DFT results

[r2SCAN] WS2, doped with 10^17 cm⁻³ Nb, grown at 900 °C with anion share 0: log10 of the holes per cm³ = 16.80, supersaturation = -1.17 eV